At the HSE06 with spin–orbit coupling level, electrons in Ag2HgSiTe4 (space group I-42m) shows a Seebeck coefficient (1e+18 cm⁻³ doping, 900 K) of -306 μV/K, a Seebeck coefficient (1e+19 cm⁻³ doping, 900 K) of -263 μV/K and a Seebeck coefficient (1e+20 cm⁻³ doping, 900 K) of -141 μV/K.

According to HSE06 with spin–orbit coupling, mobile electrons in MgPt(BO3)2 (space group R-3, rhombohedral) has a Seebeck coefficient (1e+18 cm⁻³ doping, 900 K) of -861 μV/K, a Seebeck coefficient (1e+19 cm⁻³ doping, 900 K) of -663 μV/K, a Seebeck coefficient (1e+20 cm⁻³ doping, 900 K) of -464 μV/K and a Seebeck coefficient (1e+21 cm⁻³ doping, 900 K) of -265 μV/K.

At the r2SCAN with spin–orbit coupling level, mobile electrons in TlAlO2 (space group Fd-3m, cubic) shows a Seebeck coefficient (1e+18 cm⁻³ doping, 900 K) of -584 μV/K, a Seebeck coefficient (1e+19 cm⁻³ doping, 900 K) of -389 μV/K, a Seebeck coefficient (1e+20 cm⁻³ doping, 900 K) of -221 μV/K and a Seebeck coefficient (1e+21 cm⁻³ doping, 900 K) of -150 μV/K.

At the HSE06 with spin–orbit coupling level, mobile electrons in Ca3WO6 (space group R-3, rhombohedral) shows a Seebeck coefficient (1e+18 cm⁻³ doping, 900 K) of -770 μV/K, a Seebeck coefficient (1e+19 cm⁻³ doping, 900 K) of -571 μV/K, a Seebeck coefficient (1e+20 cm⁻³ doping, 900 K) of -373 μV/K and a Seebeck coefficient (1e+21 cm⁻³ doping, 900 K) of -174 μV/K.

According to HSE06 with spin–orbit coupling, free holes in stannite Cu2CdSnS4 (space group I-42m, tetragonal) has a Seebeck coefficient (1e+18 cm⁻³ doping, 900 K) of 711 μV/K, a Seebeck coefficient (1e+19 cm⁻³ doping, 900 K) of 530 μV/K, a Seebeck coefficient (1e+20 cm⁻³ doping, 900 K) of 335 μV/K and a Seebeck coefficient (1e+21 cm⁻³ doping, 900 K) of 156 μV/K.

At the r2SCAN with spin–orbit coupling level, mobile electrons in BaCaCr2O8 (space group P-3m1, trigonal) shows a Seebeck coefficient (1e+18 cm⁻³ doping, 900 K) of -864 μV/K, a Seebeck coefficient (1e+19 cm⁻³ doping, 900 K) of -666 μV/K, a Seebeck coefficient (1e+20 cm⁻³ doping, 900 K) of -467 μV/K and a Seebeck coefficient (1e+21 cm⁻³ doping, 900 K) of -269 μV/K.

At the r2SCAN with spin–orbit coupling level, mobile electrons in Cd5(BO3)3F (space group Cm, monoclinic) shows a Seebeck coefficient (1e+18 cm⁻³ doping, 900 K) of -516 μV/K, a Seebeck coefficient (1e+19 cm⁻³ doping, 900 K) of -320 μV/K and a Seebeck coefficient (1e+20 cm⁻³ doping, 900 K) of -141 μV/K.

According to r2SCAN with spin–orbit coupling, mobile electrons in A15 Ta3Sb (remark: The undoped crystal's own electrons and holes change the coefficient by 10 μV/K or more up to 10²¹ per cm³ at 300 K, up to 10²¹ at 600 K and up to 10²¹ at 900 K, and the second set's often at heavier doping and lower temperature too. Those values, of which some even have their sign reversed, hang on the overlap, and on giving electrons and holes the same relaxation time. HSE06 gives these bands no gap) has a Seebeck coefficient (1e+18 cm⁻³ doping, 900 K) of 14 μV/K, a Seebeck coefficient (1e+19 cm⁻³ doping, 900 K) of 14 μV/K, a Seebeck coefficient (1e+20 cm⁻³ doping, 900 K) of 11 μV/K and a Seebeck coefficient (1e+21 cm⁻³ doping, 900 K) of -21 μV/K.

According to HSE06 with spin–orbit coupling, mobile electrons in tetragonal BaCu2S2 has a Seebeck coefficient (1e+18 cm⁻³ doping, 900 K) of -579 μV/K, a Seebeck coefficient (1e+19 cm⁻³ doping, 900 K) of -382 μV/K, a Seebeck coefficient (1e+20 cm⁻³ doping, 900 K) of -194 μV/K and a Seebeck coefficient (1e+21 cm⁻³ doping, 900 K) of -54 μV/K.

At the r2SCAN with spin–orbit coupling level, holes in Ga2AlAsTe3 (space group Cm) (remark: The undoped crystal's own electrons and holes change the coefficient by 10 μV/K or more up to 10¹⁹ per cm³ at 600 K and up to 10¹⁹ at 900 K, and the second set's often at heavier doping and lower temperature too. Those values, of which some even have their sign reversed, hang on the gap, and on giving electrons and holes the same relaxation time. r2SCAN usually makes a gap too narrow. HSE06 gives these bands a gap of 0.75 eV) shows a Seebeck coefficient (1e+18 cm⁻³ doping, 900 K) of -108 μV/K, a Seebeck coefficient (1e+19 cm⁻³ doping, 900 K) of 95 μV/K, a Seebeck coefficient (1e+20 cm⁻³ doping, 900 K) of 237 μV/K and a Seebeck coefficient (1e+21 cm⁻³ doping, 900 K) of 70 μV/K.

According to r2SCAN with spin–orbit coupling, free holes in Na2Ca(SO4)2 (space group C2/c, monoclinic) (remark: The holes are so heavy that they may hop rather than move in bands, which the calculation assumes) has a Seebeck coefficient (1e+18 cm⁻³ doping, 900 K) of 851 μV/K, a Seebeck coefficient (1e+19 cm⁻³ doping, 900 K) of 652 μV/K, a Seebeck coefficient (1e+20 cm⁻³ doping, 900 K) of 454 μV/K and a Seebeck coefficient (1e+21 cm⁻³ doping, 900 K) of 255 μV/K.

At the HSE06 with spin–orbit coupling level, free holes in monoclinic Cu2SiS3 shows a Seebeck coefficient (1e+18 cm⁻³ doping, 900 K) of 688 μV/K, a Seebeck coefficient (1e+19 cm⁻³ doping, 900 K) of 490 μV/K, a Seebeck coefficient (1e+20 cm⁻³ doping, 900 K) of 300 μV/K and a Seebeck coefficient (1e+21 cm⁻³ doping, 900 K) of 153 μV/K.

At the r2SCAN with spin–orbit coupling level, mobile electrons in α-PbO2-type GeO2 shows a Seebeck coefficient (1e+18 cm⁻³ doping, 900 K) of -458 μV/K, a Seebeck coefficient (1e+19 cm⁻³ doping, 900 K) of -264 μV/K and a Seebeck coefficient (1e+20 cm⁻³ doping, 900 K) of -102 μV/K.

According to HSE06 with spin–orbit coupling, free holes in MgZr2O5 (space group Cmcm, orthorhombic) has a Seebeck coefficient (1e+18 cm⁻³ doping, 900 K) of 831 μV/K, a Seebeck coefficient (1e+19 cm⁻³ doping, 900 K) of 633 μV/K, a Seebeck coefficient (1e+20 cm⁻³ doping, 900 K) of 435 μV/K and a Seebeck coefficient (1e+21 cm⁻³ doping, 900 K) of 243 μV/K.

At the r2SCAN with spin–orbit coupling level, free holes in LaAgF4 (space group P4/mmm, tetragonal) (remark: The holes are so heavy that they may hop rather than move in bands, which the calculation assumes) shows a Seebeck coefficient (1e+18 cm⁻³ doping, 900 K) of 883 μV/K, a Seebeck coefficient (1e+19 cm⁻³ doping, 900 K) of 685 μV/K, a Seebeck coefficient (1e+20 cm⁻³ doping, 900 K) of 486 μV/K and a Seebeck coefficient (1e+21 cm⁻³ doping, 900 K) of 287 μV/K.

At the HSE06 with spin–orbit coupling level, holes in LaAgOS (space group P4/nmm) shows a Seebeck coefficient (1e+18 cm⁻³ doping, 900 K) of 708 μV/K, a Seebeck coefficient (1e+19 cm⁻³ doping, 900 K) of 510 μV/K, a Seebeck coefficient (1e+20 cm⁻³ doping, 900 K) of 314 μV/K and a Seebeck coefficient (1e+21 cm⁻³ doping, 900 K) of 139 μV/K.

At the HSE06 with spin–orbit coupling level, electrons in Ca3ZnO4 (space group P4/mmm) shows a Seebeck coefficient (1e+18 cm⁻³ doping, 900 K) of -520 μV/K, a Seebeck coefficient (1e+19 cm⁻³ doping, 900 K) of -324 μV/K and a Seebeck coefficient (1e+20 cm⁻³ doping, 900 K) of -145 μV/K.

According to HSE06 with spin–orbit coupling, mobile electrons in CaRhIn4 (space group Pmma, orthorhombic) has a Seebeck coefficient (1e+18 cm⁻³ doping, 900 K) of 2 μV/K, a Seebeck coefficient (1e+19 cm⁻³ doping, 900 K) of 2 μV/K, a Seebeck coefficient (1e+20 cm⁻³ doping, 900 K) of 2 μV/K and a Seebeck coefficient (1e+21 cm⁻³ doping, 900 K) of 3 μV/K.

According to r2SCAN with spin–orbit coupling, mobile electrons in alpha-rhombohedral B has a Seebeck coefficient (1e+18 cm⁻³ doping, 900 K) of -790 μV/K, a Seebeck coefficient (1e+19 cm⁻³ doping, 900 K) of -592 μV/K, a Seebeck coefficient (1e+20 cm⁻³ doping, 900 K) of -394 μV/K and a Seebeck coefficient (1e+21 cm⁻³ doping, 900 K) of -204 μV/K.

At the HSE06 with spin–orbit coupling level, mobile electrons in Bi2Ge2Te5 (space group R3m, rhombohedral) shows a Seebeck coefficient (1e+18 cm⁻³ doping, 900 K) of -20 μV/K, a Seebeck coefficient (1e+19 cm⁻³ doping, 900 K) of -23 μV/K, a Seebeck coefficient (1e+20 cm⁻³ doping, 900 K) of -59 μV/K and a Seebeck coefficient (1e+21 cm⁻³ doping, 900 K) of -96 μV/K.

At the r2SCAN with spin–orbit coupling level, free holes in IrBiP (space group P21/c, monoclinic) (remark: The undoped crystal's own electrons and holes change the coefficient by 10 μV/K or more up to 10¹⁸ per cm³ at 300 K, up to 10¹⁹ at 600 K and up to 10²⁰ at 900 K, and the second set's often at heavier doping and lower temperature too. Those values, of which some even have their sign reversed, hang on the gap, and on giving electrons and holes the same relaxation time. r2SCAN usually makes a gap too narrow. HSE06 gives these bands a gap of 0.44 eV) shows a Seebeck coefficient (1e+18 cm⁻³ doping, 900 K) of -2 μV/K, a Seebeck coefficient (1e+19 cm⁻³ doping, 900 K) of 29 μV/K, a Seebeck coefficient (1e+20 cm⁻³ doping, 900 K) of 199 μV/K and a Seebeck coefficient (1e+21 cm⁻³ doping, 900 K) of 125 μV/K.

At the r2SCAN with spin–orbit coupling level, electrons in Bi4Te3Se3 (space group Cm) (remark: The undoped crystal's own electrons and holes change the coefficient by 10 μV/K or more up to 10¹⁸ per cm³ at 300 K, up to 10¹⁹ at 600 K and up to 10²⁰ at 900 K, and the second set's often at heavier doping and lower temperature too. Those values hang on the gap, and on giving electrons and holes the same relaxation time. r2SCAN usually makes a gap too narrow. HSE06 gives these bands a gap of 0.21 eV) shows a Seebeck coefficient (1e+18 cm⁻³ doping, 900 K) of -25 μV/K, a Seebeck coefficient (1e+19 cm⁻³ doping, 900 K) of -61 μV/K and a Seebeck coefficient (1e+20 cm⁻³ doping, 900 K) of -126 μV/K.

At the r2SCAN with spin–orbit coupling level, mobile electrons in Zr2FePdBi2 (space group I-42d, tetragonal) (remark: The undoped crystal's own electrons and holes change the coefficient by 10 μV/K or more up to 10¹⁸ per cm³ at 600 K and up to 10¹⁹ at 900 K, and the second set's often at heavier doping and lower temperature too. Those values hang on the gap, and on giving electrons and holes the same relaxation time. HSE06 gives these bands a gap of 1.00 eV) shows a Seebeck coefficient (1e+18 cm⁻³ doping, 900 K) of -128 μV/K, a Seebeck coefficient (1e+19 cm⁻³ doping, 900 K) of -373 μV/K, a Seebeck coefficient (1e+20 cm⁻³ doping, 900 K) of -337 μV/K and a Seebeck coefficient (1e+21 cm⁻³ doping, 900 K) of -168 μV/K.

At the HSE06 with spin–orbit coupling level, free holes in Ca2ZnAsN (space group P21/m, monoclinic) shows a Seebeck coefficient (1e+18 cm⁻³ doping, 900 K) of 574 μV/K, a Seebeck coefficient (1e+19 cm⁻³ doping, 900 K) of 378 μV/K, a Seebeck coefficient (1e+20 cm⁻³ doping, 900 K) of 195 μV/K and a Seebeck coefficient (1e+21 cm⁻³ doping, 900 K) of 61 μV/K.